Q: What does r2SCAN give for AuCu$_{2}$SbS$_{4}$ (Fmm2, no. 42)?
A: The lattice parameter a is 7.813 Å, the cell length b is 7.817 Å, the c is 10.81 Å, the density is 5.774 g/cm³, the mean distance to the closest neighbouring atom is 2.337 Å and the avg. distance from Au to its 4 NNs is 2.492 Å.

Task: estimate the r2SCAN result for Mn$_{2}$Hg$_{5}$ (P4/mbm, no. 127).
Answer: PDOS(E$_{F}$) of manganese 3d orbitals per eV per atom of Mn 0.41 and PDOS(E$_{F}$) of mercury 5d orbitals per eV per atom of Hg 0.010

Q: What does r2SCAN give for Ba(AsF$_{6}$)F (P$\bar{1}$, no. 2)?
A: The hole effective mass along the a axis is 1.1 mₑ.

Task: estimate the r2SCAN shifted to the HSE06 gap result for AlB12C2 (Cm).
Answer: calculated E$_{onset}$ − E$_{g}$ 0.29 eV, energy at which direct absorption first reaches 10 per micrometre 1.13 eV, direct absorption coefficient at 589 nm 23 per μm and limiting efficiency of a 0.5-micrometre-thick solar cell based on the direct absorption spectrum 20.4 %

Q: What does LDA give for Y$_{2}$Ru$_{3}$Cu (R$\bar{3}$m, no. 166) (remark: doubtful: it includes the strain energy of another functional's geometry)?
A: The formation energy from the elements is -0.2 eV/atom.

Q: What does DD-RSH-CAM give for pyrochlore In$_{2}$Ge$_{2}$O$_{7}$?
A: The calculated electronic band gap from the dielectric-dependent range-separated hybrid DD-RSH-CAM is 4.21 eV.
As measured, In2Ge2O7 (C2/m) has a band gap of 4.43 eV.

Q: What does r2SCAN give for La$_{2}$TaVN$_{5}$ (P2$_{1}$, no. 4)?
A: The d$_{NN}$(V–N) is 1.73 Å, the d$_{NN}$(Ta–N) is 1.92 Å and the d$_{NN}$(La–N) is 2.49 Å.

Q: What does r2SCAN give for Y$_{5}$PtS$_{4}$ (I4/mmm, no. 139)?
A: The PDOS(E$_{F}$) of yttrium 4d orbitals per eV per atom of Y is 0.72, the PDOS(E$_{F}$) of platinum 5d orbitals per eV per atom of Pt is 0.13 and the PDOS(E$_{F}$) of sulfur 3p orbitals per eV per atom of S is 0.070.

Task: estimate the r2SCAN + SOC result for free holes in AgGa$_{3}$As$_{2}$Se$_{2}$ (P$\bar{4}$m2, no. 115) (remark: The undoped crystal's own electrons and holes change the coefficient by 10 μV/K or more up to 10¹⁸ per cm³ at 600 K and up to 10¹⁹ at 900 K, and the second set's often at heavier doping and lower temperature too. Those values, of which some even have their sign reversed, hang on the gap, and on giving electrons and holes the same relaxation time. r2SCAN usually makes a gap too narrow. HSE06 gives these bands a gap of 0.87 eV).
Answer: highest power factor normalised by the relaxation time at 300 K 9.6 ×10¹⁰ W/(m K² s), highest power factor normalised by the relaxation time at 600 K 28 ×10¹⁰ W/(m K² s) and highest power factor normalised by the relaxation time at 900 K 44 ×10¹⁰ W/(m K² s)

Task: estimate the r2SCAN+U result for Ba$_{3}$GaPu$_{2}$O$_{9}$ (P3, no. 143).
Answer: magnetic moment per atom 0.5 μB per atom

Task: estimate the r2SCAN result for Sc$_{3}$Ru$_{4}$Al (Pmmm, no. 47).
Answer: d$_{NN}$(Ru–Al) 2.64 Å and d$_{NN}$(Sc–Ru) 2.67 Å

Task: estimate the evGW0@PBEsol result for MgZn$_{5}$S$_{6}$ (C222, no. 21) (-3% uniaxial strain along [001]).
Answer: calculated energy gap 3.7 eV

Q: What does r2SCAN+rVV10 give for SrSe$_{3}$ (Pc, no. 7)?
A: The electron effective mass m* is 0.34 mₑ.

Q: What does rev-vdW-DF2 give for inverse spinel CoGa$_{2}$O$_{4}$ (Imma, no. 74)?
A: The spin magnetic moment of Co is 2.44 Bohr magnetons.

Q: What does r2SCAN+rVV10 give for a-Si–Ca–O–N (26.4 at.% Si, 16.9 at.% Ca, 31.2 at.% O and 25.6 at.% N) (remark: a learned potential made the glass)?
A: The harmonic heat capacity at 500 K is 0.902 J g⁻¹ K⁻¹ and the harmonic heat capacity at 600 K is 0.951 J g⁻¹ K⁻¹.

Q: What does r2SCAN+U give for CdNpMoO$_{6}$ (P4$_{2}$nm, no. 102)?
A: The energy above the ground-state hull is 201 meV atom⁻¹ and the density is 7.60 g/cm³.